1. Ba2ScBiPb2O9 (Cmmm, No. 65): HSE06 hybrid DFT unit-cell volume (30 atoms) 443.8 Å³
2. rock-salt YSb (Fm-3m): r2SCAN meta-GGA cell volume 239.5 Å³, number of formula units Z 4
3. ZrSiSe4 (P-4m2, No. 115): PET-OMat-S (machine-learned potential) unit-cell volume (Z = 1) 141.3 Å³, volume per atom 23.56 Å³
4. Gd5Sc3O12 (P-1, No. 2): r2SCAN meta-GGA conventional cell volume (20 atoms) 262.2 Å³
5. Sr4Te3Se (Pm-3m): MACE-MPA-0 (machine-learned potential) unit cell volume 290.8 Å³, number of formula units Z 1
6. PbSi6C (P1, No. 1): PET-OMat-S (machine-learned potential) unit cell volume 152.9 Å³, number of formula units Z 1, volume per atom 19.11 Å³
7. ordered AlAs0.6Sb0.4 (R3m, No. 160): PBE0 unit cell volume (hexagonal axes) 761.2 Å³, number of atoms in the cell 30
8. Li2Cu9NiGa4S16 (Pm, No. 6): r2SCAN meta-GGA unit cell volume (32 atoms) 581.1 Å³, volume per atom 18.16 Å³
9. fluorite-type SrCl2 (Fm-3m): vdW-DF2 conventional cell volume (Z = 4) 360.0 Å³
10. CaMoF6 (C2/m, No. 12): r²SCAN+U volume of the conventional unit cell 284.2 Å³, number of atoms in the cell 16
11. BaK2GeSSe3 (P1, No. 1): DFT (PBEsol) conventional cell volume 231.9 Å³, number of atoms in the cell 8
12. Sc3PtZn3Si2 (P-62m): DFT-LDA cell volume (9 atoms) 143.0 Å³
13. Mn2Ge (P-62m, No. 189): DFT (PBEsol) unit cell volume 119.3 Å³, number of atoms in the cell 9, volume per atom 13.26 Å³
14. YFeO3 (R-3c): DFT-LDA (remark: doubtful) cell volume V (hexagonal axes, 30 atoms) 293.8 Å³, volume per atom 9.792 Å³
15. Cs2KMoBr6 (Fm-3m, No. 225): r2SCAN meta-GGA unit-cell volume (Z = 4) 1486 Å³, volume per atom 37.15 Å³
16. Mg5Al3 (Amm2, No. 38): PET-OMAD-S (machine-learned potential) cell volume V 314.9 Å³, number of atoms in the cell 16